[r²SCAN+rVV10] Rb2NaTl3I6 (C2/m): mean atoms-in-molecules (AIM) basin volume for Rb = 29.5 Å3, mean atoms-in-molecules (AIM) basin volume for Na = 11.1 Å3, mean atoms-in-molecules (AIM) basin volume for Tl = 34.7 Å3, mean atoms-in-molecules (AIM) basin volume for I = 56.1 Å3
[r²SCAN+rVV10] SeS2 (selenium disulfide) (C2, No. 5): mean atoms-in-molecules (AIM) basin volume for Se = 27.2 Å3, mean atoms-in-molecules (AIM) basin volume for S = 24.4 Å3
[r2SCAN meta-GGA] AuLa4 (I4/m, No. 87): absorption cross section per particle volume (C_abs/V) for a small sphere immersed in water, 400 to 700 nm = 18 μm²/μm³, absorption cross section per particle volume (C_abs/V) for a small sphere immersed in water, 700 to 1350 nm = 4.1 μm²/μm³
[r²SCAN shifted to the HSE06 gap] Bi2Co2NbSc (Pmn21, No. 31): calculated onset energy in excess of the band gap Eg = 0.55 eV, threshold energy for direct absorption of 10 per micrometer = 1.76 eV, α at 589 nm (direct transitions only) = 43 per μm, ideal solar cell efficiency for a 0.5 μm thick absorber with direct absorption only = 19.1 %
[r2SCAN meta-GGA] CaRuIrB2 (I-4m2): bulk modulus B0 = 104 GPa
[r²SCAN with HSE06 band edges] Ni3Be on an amorphous SiO2 substrate (remark: a learned potential made the glass; doubtful): Schottky barrier height for holes = 5.01 eV
[r2SCAN meta-GGA] AlOsRuTa (F-43m, No. 216): absorption cross section per particle volume (C_abs/V) for a small sphere immersed in water, 400 to 700 nm = 4.1 μm²/μm³, absorption cross section per particle volume (C_abs/V) for a small sphere immersed in water, 700 to 1350 nm = 0.74 μm²/μm³
[r2SCAN meta-GGA] Rb2NiAs2 (Cmcm), (010) surface, no spin: surface ionization potential = 1.2 eV
[r²SCAN+U+rVV10] VTaO5 (C2/c, No. 15): calculated smallest direct gap = 2.84 eV
[r²SCAN+U] Ca2NiRuO6 (C2/m): Ni 3d orbital occupancy per atom = 8.1, nickel 3d band centre (filled states only, Fermi level at zero) = -3.12 eV, Ru 4d orbital occupancy per atom = 5.4, ruthenium 4d band centre (filled states only, Fermi level at zero) = -4.90 eV, O 2p orbital occupancy per atom = 5.1, oxygen 2p band centre (filled states only, Fermi level at zero) = -2.95 eV
[r2SCAN meta-GGA] IrRhCa2Si2 (Ibam, No. 72): Im ε_inter at ħω = 0.5 eV = 13, Im ε_inter at ħω = 0.75 eV = 10, Im ε_inter at ħω = 1 eV = 15, Im ε_inter at ħω = 1.25 eV = 25, Im ε_inter at ħω = 1.5 eV = 20, Im ε_inter at ħω = 2 eV = 13
[SOGGA] PbMn4Ca2Ge3 (Amm2, No. 38), keeping the Ba2Mn4PbGe3 lattice: calculated energy band gap = 0.0 eV
[r2SCAN meta-GGA] Sn2In3Mg2 (P-1, No. 2): elastic stiffness C44 = 7.0 GPa, elastic stiffness C55 = 9.5 GPa, elastic stiffness C66 = 9.3 GPa, elastic stiffness C14 = -0.8 GPa, elastic stiffness C15 = 0.9 GPa, elastic stiffness C16 = -2.2 GPa
[r²SCAN+rVV10] hexagonal YGa2(11-20) on tetragonal FePt(100): W_sep = 3.92 J/m^2, shortest interatomic distance across the interface = 2.41 Å, contact potential difference (CPD) = -0.336 eV
[r2SCAN meta-GGA] Co6Sc3Si2 (Im-3m, No. 229): zz component of the Sc electric-field-gradient tensor in its principal axis system = 1.56 ×10²¹ V/m², η of the EFG at Sc = 0.00, magnitude of CQ(Sc) = 8.32 MHz, highest Sc NQR frequency = 1.78 MHz, zz component of the Co electric-field-gradient tensor in its principal axis system = 1.78 ×10²¹ V/m², η of the EFG at Co = 0.91
[r2SCAN meta-GGA] B2PAs (I-42d, No. 122), uniaxial strain ε = +0.8% along [001]: calculated energy band gap = 1.4 eV
[r²SCAN+rVV10] Ba3Bi2RuO9 (P-1): maximum local magnetic moment = 1.61 μ_B, magnetization = 0.00 T, energy change from FM to the most stable non-FM ordering = -13 meV per magnetic atom
[HSE06 hybrid DFT] BiCu2O6P (Pnma, No. 62): max. abs. magnetic moment per Cu atom (within atomic spheres) = 0.75 μ_B, max. abs. magnetic moment per O atom (within atomic spheres) = 0.14 μ_B
[HSE06 hybrid DFT] CdTi2 (C2/m, No. 12) (remark: doubtful: the average over energy may be far from the value at the Fermi level itself, and can even change the other way): N(E) within ~0.4 eV of EF = 0.396 states/eV per atom
[the Bethe-Salpeter equation (on r²SCAN's bands)] inverse spinel magnesium orthostannate (Imma, No. 74): S1 exciton binding energy (BSE) = 0.439 eV, first bright exciton's oscillator strength in its most strongly absorbed polarisation = 1.4 per nm³, total oscillator strength of the lowest bright exciton = 0.46 per nm³, E(first non-dark singlet) − E(S1) = 65 meV, energy of the first bright exciton relative to the lowest singlet exciton = 65 meV
[r²SCAN with the coupling to phonons] PtLa2Ge (Amm2, No. 38): γ (r2SCAN) = 4.85 mJ/(mol K²)
[DFT-LDA] Ge6SiC (R3m, No. 160), uniaxial strain ε = +0.5% along [0001]: average volume per atom = 19 Å^3/atom
[r²SCAN with HSE06 band edges] HfKS2F (P21/m, No. 11), V_F center, in the growth environment that most promotes this defect (remark: further charges may be stable): formation energy at the VBM for charge state +1 = -1.49 eV, formation energy at the VBM for charge state 0 = 1.18 eV
[r²SCAN + spin-orbit coupling] ordered Hf0.5Zr0.5S3 (Pm, No. 6), electrons: Seebeck coefficient S at T = 600 K and doping concentration 1e+18 cm⁻³ = -606 μV/K, Seebeck coefficient S at T = 600 K and doping concentration 1e+19 cm⁻³ = -408 μV/K, Seebeck coefficient S at T = 600 K and doping concentration 1e+20 cm⁻³ = -213 μV/K, Seebeck coefficient S at T = 600 K and doping concentration 1e+21 cm⁻³ = -78 μV/K
[r²SCAN + spin-orbit coupling] Mg6Se5S (C2/m, No. 12), holes: maximum S²σ/τ at 300 K for abs(S) ≥ 100 μV/K = 12 ×10¹⁰ W/(m K² s)
[r2SCAN meta-GGA] PuScAcO6 (P-31c, No. 163): electron eff. mass (ab plane) = 30 m_0, electron effective mass along c = 26 m_0
[MACE-MPA-0 (machine-learned potential)] ordered Mg0.25Hg0.75S (R3m, No. 160), uniaxial strain ε = +1% along [1-100]: E(ε) − E(0) = 0.364 meV per atom, applied uniaxial stress (σ > 0 for tension) = 0.454 GPa
[r2SCAN meta-GGA] PdRuP (F-43m, No. 216): lattice parameter a = 5.559 Å, density = 9.218 g/cm3, ⟨dNN⟩ = 2.407 Å, average distance between Pd and its 4 nearest neighbours = 2.407 Å
[r²SCAN+rVV10] amorphous Hf67Si27Ti6 oxide (remark: a learned potential made the glass): Cahill-Pohl minimum thermal conductivity at 300 K = 0.90 W/(m K), κ_min (Cahill-Pohl, high-T limit) = 0.99 W/(m K), longitudinal wave velocity = 4.68 km/s, vT = 2.52 km/s
[r2SCAN meta-GGA] Zn5La6Ge (Cmmm, No. 65): modulus of elasticity in shear = 25.4 GPa, modulus of elasticity = 65.4 GPa, Poisson's ratio ν = 0.29, density = 6.44 g/cm3, hydrostatic bulk modulus = 51.5 GPa, universal elastic anisotropy (AU) = 0.46
[PET-OMat-S (machine-learned potential)] ZnSrSO5 (C2/c, No. 15): wavenumber of the lowest-lying optical phonon at the Brillouin zone centre (negative if imaginary) = -320.4 cm^-1
[r²SCAN with HSE06 band edges] GaIn2Cu3Se6 (C2, No. 5), Ni_Cu center, 4c position, (x, y, z) = (0.17, 0.5, 0.33): 0–0 transition energy for hole capture starting from charge state 0 = 0.66 eV, Franck-Condon shift dFC for capture of a hole by a center of charge 0 = 0.08 eV, photoluminescence peak energy for radiative recombination of a valence-band hole with the defect in charge state 0 = 0.58 eV, photoluminescence linewidth at 300 K for recombination of a valence-band hole with the defect in charge state 0 = 0.15 eV